Formula	Symmetry	System	Functional	Remark	Result
Ba2Ca(BO3)2	C2/m	B vacancy	r2SCAN with HSE06 band edges	further charges may be stable	zero phonon line (electron capture at charge -1) 2.99 eV; relaxation energy (electron capture at charge -1) 3.85 eV; mean phonon energy (electron capture at charge -1) 51 meV; classical barrier to nonradiative capture (electron capture at charge -1) 0.05 eV
YAlO3	Pnma	interstitial Al	DFT-HSE06	further charges may be stable	zero phonon line (hole capture at charge +2) 4.72 eV; relaxation energy (hole capture at charge +2) 1.95 eV; emission peak if radiative (hole capture at charge +2) 2.77 eV; emission width at 300 K (hole capture at charge +2) 0.85 eV
tetragonal Zn3P2S8	P-4n2	point defect S_i	r2SCAN with HSE06 band edges	further charges may be stable	zero phonon line (electron capture at charge +2) 2.88 eV; relaxation energy (electron capture at charge +2) 1.44 eV; mean phonon energy (electron capture at charge +2) 29 meV; classical barrier to nonradiative capture (electron capture at charge +2) 0.36 eV; emission peak if radiative (electron capture at charge +2) 1.44 eV; emission width at 300 K (electron capture at charge +2) 0.68 eV
monoclinic Na2Ca3B5O8(SO4)2(OH)2Cl	C2/c	point defect Cl_O, site 8f at 0.22 0.03 0.39	r2SCAN with HSE06 band edges	-	zero phonon line (hole capture at charge -1) 4.46 eV; relaxation energy (hole capture at charge -1) 2.21 eV; mean phonon energy (hole capture at charge -1) 49 meV; classical barrier to nonradiative capture (hole capture at charge -1) 0.57 eV; emission peak if radiative (hole capture at charge -1) 2.24 eV; emission width at 300 K (hole capture at charge -1) 0.90 eV
CsOH	Pnma	N on O's site	r2SCAN with HSE06 band edges	-	zero phonon line (hole capture at charge -1) 3.46 eV; relaxation energy (hole capture at charge -1) 0.85 eV; mean phonon energy (hole capture at charge -1) 74 meV; classical barrier to nonradiative capture (hole capture at charge -1) 2.00 eV; emission peak if radiative (hole capture at charge -1) 2.61 eV
BaAg2MgV2O8	P-3	Ho on Ag's site	r2SCAN with HSE06 band edges	further charges may be stable	zero phonon line (hole capture at charge +1) 3.21 eV; relaxation energy (hole capture at charge +1) 0.96 eV; mean phonon energy (hole capture at charge +1) 63 meV; classical barrier to nonradiative capture (hole capture at charge +1) 1.31 eV; emission peak if radiative (hole capture at charge +1) 2.25 eV; emission width at 300 K (hole capture at charge +1) 0.63 eV
Mg2TiO4	P4122	F on O's site, site 8d at 0.03 0.26 0.75	r2SCAN with HSE06 band edges	further charges may be stable	zero phonon line (hole capture at charge 0) 3.93 eV; relaxation energy (hole capture at charge 0) 1.12 eV; mean phonon energy (hole capture at charge 0) 73 meV; lower bound on the Huang Rhys factor (hole capture at charge 0) 15.3; classical barrier to nonradiative capture (hole capture at charge 0) 1.75 eV; emission peak if radiative (hole capture at charge 0) 2.81 eV
monoclinic CaAcAgTe3	P21/m	point defect V_Te, site 2e at 0.75 0.25 0.99	r2SCAN+rVV10 with HSE06 band edges	further charges may be stable	zero phonon line (electron capture at charge +1) 0.85 eV; relaxation energy (electron capture at charge +1) 0.43 eV; mean phonon energy (electron capture at charge +1) 12 meV; lower bound on the Huang Rhys factor (electron capture at charge +1) 36.0; classical barrier to nonradiative capture (electron capture at charge +1) 0.10 eV; emission peak if radiative (electron capture at charge +1) 0.42 eV
orthorhombic Ca2Al2Hf2O9	Pbcn	point defect Er_Ca	r2SCAN with HSE06 band edges	-	zero phonon line (hole capture at charge 0) 6.00 eV; mean phonon energy (hole capture at charge 0) 58 meV; emission peak if radiative (hole capture at charge 0) 4.28 eV
cubic Ni2Sc2O7	Fd-3m	point defect Sc_i	r2SCAN with HSE06 band edges	-	zero phonon line (hole capture at charge +2) 1.62 eV; relaxation energy (hole capture at charge +2) 1.24 eV
trigonal MgCdTe2	P3m1	point defect Te_Cd	r2SCAN+rVV10 with HSE06 band edges	-	zero phonon line (hole capture at charge -1) 1.58 eV; relaxation energy (hole capture at charge -1) 0.91 eV; mean phonon energy (hole capture at charge -1) 9 meV; lower bound on the Huang Rhys factor (hole capture at charge -1) 96.9; classical barrier to nonradiative capture (hole capture at charge -1) 0.12 eV; emission peak if radiative (hole capture at charge -1) 0.67 eV
monoclinic SrBi2O4	C2/m	point defect O_i	r2SCAN+rVV10 with HSE06 band edges	-	zero phonon line (hole capture at charge -1) 1.90 eV; relaxation energy (hole capture at charge -1) 0.89 eV; mean phonon energy (hole capture at charge -1) 49 meV; lower bound on the Huang Rhys factor (hole capture at charge -1) 18.1
CdZn2S3	Cc	S on Zn's site, site 4a at 0.0 0.25 0.5	r2SCAN with HSE06 band edges	-	zero phonon line (hole capture at charge -1) 1.81 eV; relaxation energy (hole capture at charge -1) 1.04 eV; emission peak if radiative (hole capture at charge -1) 0.76 eV; emission width at 300 K (hole capture at charge -1) 0.56 eV
rhombohedral Sc6WO12	R-3	point defect N_O, site 18f at 0.02 0.18 0.88	r2SCAN with HSE06 band edges	further charges may be stable	zero phonon line (electron capture at charge 0) 3.27 eV; relaxation energy (electron capture at charge 0) 1.51 eV; mean phonon energy (electron capture at charge 0) 59 meV; lower bound on the Huang Rhys factor (electron capture at charge 0) 25.6; classical barrier to nonradiative capture (electron capture at charge 0) 0.52 eV; emission peak if radiative (electron capture at charge 0) 1.77 eV
monoclinic LiGaW2O8	P2/c	point defect Si_Ga	r2SCAN with HSE06 band edges	further charges may be stable	zero phonon line (hole capture at charge 0) 3.76 eV; relaxation energy (hole capture at charge 0) 0.93 eV; mean phonon energy (hole capture at charge 0) 78 meV; lower bound on the Huang Rhys factor (hole capture at charge 0) 11.9; classical barrier to nonradiative capture (hole capture at charge 0) 2.15 eV; emission peak if radiative (hole capture at charge 0) 2.83 eV
double perovskite NaCa2IO6	-	point defect V_O, site 4e at 0.18 0.17 0.45	r2SCAN with HSE06 band edges	further charges may be stable	zero phonon line (electron capture at charge +1) 2.75 eV; relaxation energy (electron capture at charge +1) 1.49 eV; emission peak if radiative (electron capture at charge +1) 1.26 eV; emission width at 300 K (electron capture at charge +1) 0.77 eV
SrTaF7	P21/m	Ti on Ta's site	r2SCAN with HSE06 band edges	-	zero phonon line (electron capture at charge 0) 5.70 eV; relaxation energy (electron capture at charge 0) 2.33 eV; mean phonon energy (electron capture at charge 0) 58 meV; lower bound on the Huang Rhys factor (electron capture at charge 0) 40.3; classical barrier to nonradiative capture (electron capture at charge 0) 1.22 eV; emission peak if radiative (electron capture at charge 0) 3.37 eV
cuspidine-type Pr4Ga2O9	-	point defect N_O, site 4e at 0.07 0.75 0.89	r2SCAN with HSE06 band edges	-	zero phonon line (electron capture at charge 0) 3.05 eV; relaxation energy (electron capture at charge 0) 1.21 eV; mean phonon energy (electron capture at charge 0) 51 meV; lower bound on the Huang Rhys factor (electron capture at charge 0) 23.5; emission peak if radiative (electron capture at charge 0) 1.85 eV
orthorhombic Cs2CdSn3Se8	P212121	point defect V_Se, site 4a at 0.03 0.87 0.46	r2SCAN+rVV10 with HSE06 band edges	further charges may be stable	zero phonon line (electron capture at charge +1) 1.71 eV; relaxation energy (electron capture at charge +1) 0.77 eV; mean phonon energy (electron capture at charge +1) 14 meV; lower bound on the Huang Rhys factor (electron capture at charge +1) 54.2; classical barrier to nonradiative capture (electron capture at charge +1) 0.29 eV; emission peak if radiative (electron capture at charge +1) 0.94 eV
hexagonal In3PO4	P63	point defect Mg_In	r2SCAN with HSE06 band edges	-	zero phonon line (hole capture at charge 0) 0.68 eV; relaxation energy (hole capture at charge 0) 0.68 eV; mean phonon energy (hole capture at charge 0) 18 meV; lower bound on the Huang Rhys factor (hole capture at charge 0) 37.6; classical barrier to nonradiative capture (hole capture at charge 0) 0.00 eV
tetragonal HgBeTe2	I-42d	point defect Te_i	r2SCAN+rVV10 with HSE06 band edges	-	zero phonon line (electron capture at charge +1) 1.38 eV; relaxation energy (electron capture at charge +1) 0.24 eV; mean phonon energy (electron capture at charge +1) 21 meV; lower bound on the Huang Rhys factor (electron capture at charge +1) 11.5; classical barrier to nonradiative capture (electron capture at charge +1) 1.34 eV; emission peak if radiative (electron capture at charge +1) 1.14 eV
monoclinic ZrO2	P21/c	point defect As_O, site 4e at 0.43 0.17 0.66	r2SCAN with HSE06 band edges	further charges may be stable	zero phonon line (hole capture at charge -1) 3.34 eV; mean phonon energy (hole capture at charge -1) 56 meV; emission peak if radiative (hole capture at charge -1) 2.39 eV
orthorhombic IrSbS	Pbca	point defect V_Ir	r2SCAN with HSE06 band edges	-	zero phonon line (electron capture at charge 0) 1.20 eV; relaxation energy (electron capture at charge 0) 0.15 eV; mean phonon energy (electron capture at charge 0) 20 meV; lower bound on the Huang Rhys factor (electron capture at charge 0) 7.7; classical barrier to nonradiative capture (electron capture at charge 0) 1.75 eV; emission peak if radiative (electron capture at charge 0) 1.04 eV
Ruddlesden-Popper Sr2TiO4	I4/mmm	point defect Al_Ti	r2SCAN with HSE06 band edges	further charges may be stable	zero phonon line (electron capture at charge 0) 2.66 eV; relaxation energy (electron capture at charge 0) 0.92 eV; mean phonon energy (electron capture at charge 0) 56 meV; lower bound on the Huang Rhys factor (electron capture at charge 0) 16.4; classical barrier to nonradiative capture (electron capture at charge 0) 0.82 eV; emission peak if radiative (electron capture at charge 0) 1.74 eV